Simulation summary

K₂Ti₃F₁₁ (space group Pmm2, No. 25)
functional: r²SCAN+U
magnetic moment per formula unit: 0.00 μB

Cu₂Co₈Ni (space group C2/m, No. 12)
functional: hybrid DFT (HSE06)
remark: doubtful: the cell isn't fully relaxed; another spin order may be lower
total magnetic moment: 16.97 μB/formula unit

InCr4S8 (space group F-43m)
functional: DFT (r2SCAN)
total spin moment: 11.00 μB per formula unit

CsCr(SeO₄)₂ (space group P3̄, No. 147)
functional: DFT (r2SCAN)
total magnetization: 0.00 μB per formula unit

Ta₃Bi₅ (space group Pmma, No. 51)
functional: r²SCAN+rVV10
total spin moment: 0.00 μB per formula unit

MoVSSe3 (space group P3m1)
functional: DFT (PBEsol)
remark: another spin order may be lower
net moment per formula unit: 0.65 μB

TaGa (space group P2₁3, No. 198)
functional: DFT (r2SCAN)
total magnetic moment: 0.00 μB/formula unit

LaPtNbO₆ (space group Pna2₁, No. 33)
functional: DFT (r2SCAN)
total magnetic moment: 0.00 μB/formula unit

CrTaC₂ (space group P4/mmm, No. 123)
functional: DFT (PBEsol)
remark: another spin order may be lower
total spin moment: 1.97 μB per formula unit

Sc₅Pt₂ (space group Ibam, No. 72)
functional: DFT (r2SCAN)
net moment per formula unit: 0.00 μB

Rb₂NaScI₆ (space group Fm3̄m, No. 225)
functional: r²SCAN+rVV10
magnetic moment: 0.00 μB per formula unit

Cr₃Fe₃Sn₂ (space group P6̄m2, No. 187)
functional: vdW-DF-C09
remark: another spin order may be lower
total magnetic moment: 6.92 μB per formula unit

PdCuZn₂ (space group Fm3̄m, No. 225)
functional: DFT (r2SCAN)
net magnetic moment per f.u.: 0.00 μ_B

ClO2F3 (space group Imm2)
functional: r²SCAN+rVV10
magnetic moment: 0.00 μB per formula unit

TiGe₂ (space group Cmcm, No. 63)
functional: DFT (r2SCAN)
total magnetic moment per formula unit: 0.00 μB

SrAlSi (space group P6₃/mmc, No. 194)
functional: DFT (PBEsol)
magnetic moment per formula unit: 0.00 μB

HfTe₄ (space group P4/mcc, No. 124)
functional: DFT (r2SCAN)
total magnetization: 0.00 μB per formula unit

Y₂CI₂ (space group P3̄m1, No. 164)
functional: HSE06+D3
magnetic moment per formula unit: 0.00 μB

NaCr₂O₄ (space group Cmcm, No. 63)
functional: DFT (r2SCAN)
net magnetic moment per f.u.: 0.00 μ_B

Mn₄Co₃Ni (space group P4/mmm, No. 123)
functional: AM05
net moment per formula unit: 16.84 μB

ScVHg (space group I4mm, No. 107)
functional: DFT (r2SCAN)
remark: not the ground state
total magnetic moment: 0.99 μB per formula unit

Cr₂(SO₄)₃ (space group R3̄, No. 148)
functional: r²SCAN+U
magnetic moment per formula unit: 0.00 μB

Pb₂MnNbO₆ (space group I2₁2₁2₁, No. 24)
functional: r²SCAN+rVV10
total magnetic moment: 0.00 μB per formula unit

MoFeNi (space group P3m1)
functional: DFT (PBEsol)
remark: doubtful; another spin order may be lower
total magnetization: 2.48 μB per formula unit

LiMgNiZn₃ (space group C2, No. 5)
functional: hybrid DFT (HSE06)
total magnetic moment per formula unit: 0.00 μB

CuZnO₂ (space group C2/m, No. 12)
functional: r²SCAN+U
net magnetic moment: 0.00 μB/formula unit

LaGa3O3 (space group P21/m)
functional: DFT (r2SCAN)
total magnetic moment: 0.00 μB per formula unit

Ba₂Fe₄P₃Br₃ (space group Amm2, No. 38)
functional: DFT (LDA)
remark: another spin order may be lower
net magnetic moment: 9.67 μB/formula unit

Zn₄PSe₂I (space group I4̄2m, No. 121)
functional: DFT (r2SCAN)
magnetic moment per formula unit: 0.00 μB

InPbBi (space group P6₃mc, No. 186)
functional: r²SCAN+rVV10
magnetic moment per formula unit: 0.00 μB

CrFeCo4Al2 (space group R-3m)
functional: optB88-vdW
magnetic moment: 8.00 μB per formula unit

r-BS (space group R-3m)
functional: DFT (r2SCAN)
magnetic moment per formula unit: 0.00 μB